Calculated properties

At the VASP (LAK) level, cation-initiated AlGa3As2Sb2 on Ga3InAs4 under +0.5% strain (remark: positive if it keeps its carrier in the second material) shows a VBO of -0.370 eV and a ΔECB of 0.0622 eV.
According to VASP (PBE), cation-initiated GaInPSb on InAs under −1.5% strain (remark: positive if it keeps its carrier in the second material) has a VBO of -0.233 eV and a ΔECB of 0.328 eV.